Compound  Space group  System  Method  Defect formation enthalpy with the Fermi energy at midgap [eV]
monoclinic C₁₄H₈Cu₂N₆O  C2/c  vacant N site (Va_N), 8f site at (0.13, 0.18, 0.13), in equilibrium with the host's decomposition products  r2SCAN+rVV10 with HSE06 band edges  1.65